First-principles data

Formula; Space group; Functional; Result
Pu2CeRb3Te6; C2/m, no. 12; r²SCAN+rVV10; "Rb 4p electron count per atom (filled states) 6.0; centre of gravity of the occupied Rb 4p states with respect to the top of the valence band -11.61 eV; Ce 5d electron count per atom (filled states) 1.8; Ce 4f electron count per atom (filled states) 1.2; centre of gravity of the occupied Ce 4f states with respect to the top of the valence band -0.14 eV; Pu 6d electron count per atom (filled states) 2.0"
FrMn(HSO4)(SO4)·2H2O; P1, no. 1; r²SCAN+U; "Mn 3d electron count per atom (filled states) 5.2; centre of gravity of the occupied Mn 3d states with respect to the top of the valence band -1.83 eV; H 1s electron count per atom (filled states) 0.4; centre of gravity of the occupied H 1s states with respect to the top of the valence band -8.27 eV; S 3p electron count per atom (filled states) 1.2; centre of gravity of the occupied S 3p states with respect to the top of the valence band -7.14 eV"
Ga3IrY3Ge2; P-62m, no. 189; DFT (r2SCAN); "Y 4d electron count per atom (filled states) 2.1; Y 4d-band center vs. EF (occupied states) -3.00 eV; Ir 5d electron count per atom (filled states) 8.0; Ir 5d-band center vs. EF (occupied states) -3.23 eV; Ga 4s electron count per atom (filled states) 1.1; Ga 4s-band center vs. EF (occupied states) -7.33 eV"
Au3Ba; Pmmm, no. 47; DFT (r2SCAN); "Ba 5p electron count per atom (filled states) 6.0; Ba 5p-band center vs. EF (occupied states) -13.91 eV; Au 5d electron count per atom (filled states) 9.8; Au 5d-band center vs. EF (occupied states) -4.27 eV"
TlInGeCl6; P312; r²SCAN+rVV10; "Ge 4s electron count per atom (filled states) 2.0; centre of gravity of the occupied Ge 4s states with respect to the top of the valence band -5.56 eV; Ge 4p electron count per atom (filled states) 1.5; Cl 3p electron count per atom (filled states) 5.4; centre of gravity of the occupied Cl 3p states with respect to the top of the valence band -2.54 eV"
Bi3ZnHf5; P6_3/mcm, no. 193; DFT (r2SCAN); "Hf 5d electron count per atom (filled states) 3.4; Hf 5d-band center vs. EF (occupied states) -2.21 eV; Zn 3d electron count per atom (filled states) 9.9; Zn 3d-band center vs. EF (occupied states) -7.49 eV; Bi 6s electron count per atom (filled states) 1.5; Bi 6s-band center vs. EF (occupied states) -12.20 eV"
Ca2CuZn; Amm2; DFT (r2SCAN); "Cu 3d electron count per atom (filled states) 9.9; Cu 3d-band center vs. EF (occupied states) -3.03 eV; Zn 3d electron count per atom (filled states) 10; Zn 3d-band center vs. EF (occupied states) -7.42 eV"
Ba2CeNpS6; P21/c; r²SCAN+rVV10; "Ba 5p electron count per atom (filled states) 6.0; centre of gravity of the occupied Ba 5p states with respect to the top of the valence band -12.31 eV; Ce 5d electron count per atom (filled states) 2.2; Ce 4f electron count per atom (filled states) 1.0; centre of gravity of the occupied Ce 4f states with respect to the top of the valence band -1.27 eV; Np 6d electron count per atom (filled states) 2.4"
Cu4BiBa2O8; Cmmm, no. 65; r²SCAN+U; "Cu 3d electron count per atom (filled states) 9.2; Cu 3d-band center vs. EF (occupied states) -3.94 eV; O 2p electron count per atom (filled states) 5.2; O 2p-band center vs. EF (occupied states) -2.80 eV"
ZrPu3Ca4N8; R-3m, no. 166; DFT (r2SCAN); "Pu 6d electron count per atom (filled states) 1.7; Pu 5f electron count per atom (filled states) 4.9; Zr 4d electron count per atom (filled states) 2.1"
RhNiTa2; P4mm, no. 99; DFT (r2SCAN); "Ta 5d electron count per atom (filled states) 3.9; Ta 5d-band center vs. EF (occupied states) -2.72 eV; Ni 3d electron count per atom (filled states) 8.8; Ni 3d-band center vs. EF (occupied states) -2.06 eV; Rh 4d electron count per atom (filled states) 8.3; Rh 4d-band center vs. EF (occupied states) -3.11 eV"
Zn2IrZr3; P-3m1, no. 164; DFT (r2SCAN); "Zr 4d electron count per atom (filled states) 3.3; Zr 4d-band center vs. EF (occupied states) -2.49 eV; Ir 5d electron count per atom (filled states) 7.9; Ir 5d-band center vs. EF (occupied states) -3.57 eV; Zn 3d electron count per atom (filled states) 9.9; Zn 3d-band center vs. EF (occupied states) -7.77 eV"